Q: What does r2SCAN+rVV10 give for P213 CoSi(100) on Fm-3m LiI(100)?
A: The shortest distance across is 2.67 Å and the interface dipole is 1.40 eV.

Task: estimate the r2SCAN+rVV10 result for a fcc Ni(111)/cubic MgSe₂(110) stack.
Answer: shortest distance across 2.20 Å and interface dipole 0.00 eV

Task: estimate the r2SCAN+rVV10 result for a TaN(11-20) [P-62m]/bcc V(100) stack.
Answer: shortest distance across 2.02 Å

Q: What does r2SCAN+rVV10 give for a fcc Pb(111)/cubic GeTe(100) stack?
A: The shortest distance across is 3.14 Å and the interface dipole is -0.452 eV.

Q: What does r2SCAN+rVV10 give for a hexagonal Zr₅Al₃C(10-11)/SiC(110) [F-43m] stack?
A: The shortest distance across is 1.89 Å and the interface dipole is -1.56 eV.

Task: estimate the r2SCAN+rVV10 result for a bcc Mo(100)/cubic NaCl(100) stack.
Answer: shortest distance across 2.76 Å and interface dipole 2.15 eV

Q: What does r2SCAN+rVV10 give for a tetragonal SrNb₄O₆(001)/zircon-type ZrSiO₄(110) stack?
A: The shortest distance across is 2.28 Å and the interface dipole is -0.873 eV.

Task: estimate the r2SCAN+rVV10 result for a hexagonal Mg(10-10)/ferroelectric orthorhombic HfO₂(100) stack, lattice match 2.
Answer: shortest distance across 1.98 Å and interface dipole -0.117 eV

Q: What does r2SCAN+rVV10 give for P63/mmc Ti(0001) on Pna21 ZnSiN2(010), fit 2?
A: The shortest distance across is 2.02 Å and the interface dipole is 0.460 eV.

Task: estimate the r2SCAN+rVV10 result for a trigonal SiO₂(10-10)/monoclinic InTaO₄(010) stack.
Answer: shortest distance across 1.68 Å

Q: What does r2SCAN+rVV10 give for a rhombohedral Bi₄Se₃(0001)/orthorhombic SrCaSn(001) stack?
A: The shortest distance across is 2.66 Å and the interface dipole is 2.44 eV.

Task: estimate the r2SCAN+rVV10 result for a monoclinic YNbO₄(010)/monoclinic B₄C(010) stack.
Answer: shortest distance across 1.42 Å and interface dipole -0.32 eV

Q: What does r2SCAN+rVV10 give for a hexagonal LaZn₅(10-10)/orthorhombic CaTiO₃(010) stack?
A: The shortest distance across is 2.14 Å and the interface dipole is -0.762 eV.

Task: estimate the r2SCAN+rVV10 result for a cubic La(100)/cubic AlP(110) stack.
Answer: shortest distance across 2.91 Å and interface dipole -1.85 eV

Task: estimate the r2SCAN+rVV10 result for a cubic Y₃Al₅O₁₂(110)/orthorhombic BaPbO₃(001) stack.
Answer: shortest distance across 1.76 Å

Q: What does r2SCAN+rVV10 give for an α-W(110)/orthorhombic Ta₃N₅(110) stack?
A: The shortest distance across is 2.08 Å and the interface dipole is 0.85 eV.

Q: What does r2SCAN+rVV10 give for an orthorhombic NbB(010)/tetragonal PtS(101) stack?
A: The shortest distance across is 2.45 Å and the interface dipole is -1.07 eV.

Q: What does r2SCAN+rVV10 give for a cubic Nb₃Pt(110)/cubic CdF₂(110) stack, lattice match 2?
A: The shortest distance across is 2.15 Å and the interface dipole is 0.324 eV.

Task: estimate the r2SCAN+rVV10 result for a monoclinic Ni₃Sn₄(100)/orthorhombic YF₃(010) stack.
Answer: shortest distance across 1.98 Å

Task: estimate the r2SCAN+rVV10 result for a rhombohedral NaHoS₂(10-14)/kesterite Cu₂ZnSnS₄(001) stack.
Answer: shortest distance across 2.37 Å

Task: estimate the r2SCAN+rVV10 result for a cubic C(100)/hexagonal GaN(11-20) stack.
Answer: shortest distance across 1.28 Å

Q: What does r2SCAN+rVV10 give for Fd-3m Ge(100) on I-42d MgSiAs2(001), fit 2?
A: The shortest distance across is 2.50 Å.

Task: estimate the r2SCAN+rVV10 result for an orthorhombic CaZrO₃(100)/rhombohedral BiFeO₃(11-20) stack.
Answer: shortest distance across 2.00 Å

Q: What does r2SCAN+rVV10 give for a rhombohedral LaCuO₃(10-14)/rhombohedral Sb₂Te₃(0001) stack?
A: The shortest distance across is 1.99 Å and the interface dipole is 1.26 eV.